Calculated properties

r²SCAN gives 1T-zirconium disulfide a fixed-lattice temperature coefficient of the bandgap dE_g/dT around 300 K using r2SCAN phonons of -0.132 meV/K.